DFT results

Al$_{2}$In$_{2}$AsSb$_{3}$ in P1, No. 1; DFT (r2SCAN); unit cell volume 243.1 Å³; number of formula units Z 1
Hg$_{4}$MgSe$_{2}$Te$_{3}$ in I$\bar{4}$m2, No. 119; DFT (r2SCAN); cell volume 655.8 Å³; number of formula units Z 2
HfCu$_{2}$Sr$_{2}$Se$_{5}$ in C2/m, No. 12; DFT (r2SCAN); volume of the conventional unit cell 468.6 Å³; number of formula units Z 2
Cs2CaNb2O7 in I4/mmm; DFT (r2SCAN); unit cell volume (24 atoms) 385.0 Å³
Mg5SSeTe3 in R3m; SCAN+rVV10; cell volume (hexagonal axes) 882.1 Å³; number of formula units Z 3
Rb2CdI4 in I4/mmm; PET-MAD-S 1.6 (machine-learned potential); unit cell volume 642.2 Å³; number of formula units Z 2
Ba2SnBi2 in Cmc21; PET-OMat-S (machine-learned potential); conventional cell volume 835.4 Å³; number of atoms in the cell 20
D022 Ni$_{3}$V; r2SCAN+D3; unit cell volume (Z = 2) 85.44 Å³; volume per atom 10.68 Å³
Al$_{3}$P$_{2}$As in P$\bar{3}$m1, No. 164; PET-OMAD-S (machine-learned potential); unit cell volume 99.48 Å³; number of formula units Z 1; volume per atom 16.58 Å³
CdSc4P4S in R3m; DFT (r2SCAN); unit cell volume (hexagonal axes, 30 atoms) 775.5 Å³
Al$_{5}$Ni$_{2}$Hf$_{4}$ in P2/m, No. 10; DFT (r2SCAN); volume of the unit cell (Z = 1) 190.1 Å³
FeTe in I$\bar{4}$m2, No. 119; r2SCAN+rVV10; unit cell volume (4 atoms) 110.2 Å³